Calculated properties

DFT (PBEsol) gives TiCd2SiO6 in No. 225 a volume of the unit cell of 404.1 Å³ and a number of atoms in the cell of 40.

PET-OMat-S (machine-learned potential) predicts that CsCl-type scandium monoarsenide has a volume of the unit cell (Z = 1) of 39.12 Å³.

r²SCAN+U gives potassium monoferrite in No. 122 a volume of the unit cell of 252.0 Å³ and a number of atoms in the cell of 16.

r²SCAN+U gives TaCu7LaBa16Te7O48 in No. 65 a volume of the unit cell of 2235 Å³, a number of formula units Z of 2 and a volume per atom of 13.97 Å³.

DFT (r2SCAN) predicts that Nb4Co3Ni3Al2 in Pm has a volume of the unit cell (Z = 1) of 157.8 Å³.

PBE+D3(BJ) predicts that BiSbSeTe2 in No. 11 has a volume of the unit cell (Z = 2) of 306.1 Å³.

DFT (r2SCAN) predicts that sodium orthotellurate in No. 148 has a volume of the unit cell (hexagonal axes, Z = 3) of 504.7 Å³ and a volume per atom of 12.94 Å³.

r²SCAN+D3(BJ) gives C5H4N2O3S2 in No. 2 a volume of the unit cell of 345.1 Å³ and a number of formula units Z of 2.

DFT (r2SCAN) predicts that dolomite-type BaTi(BO3)2 in R-3 has a volume of the unit cell (hexagonal axes, 30 atoms) of 361.2 Å³.

r²SCAN+rVV10 gives NaYCl4 in P2/c a volume of the unit cell (12 atoms) of 319.8 Å³.

DFT (r2SCAN) predicts that AlMo3NbTi in No. 38 has a volume of the unit cell (12 atoms) of 190.3 Å³ and a volume per atom of 15.86 Å³.

DFT (PBEsol) predicts that Ti3Nb2V2 in C2/m has a volume of the unit cell of 220.5 Å³ and a number of atoms in the cell of 14.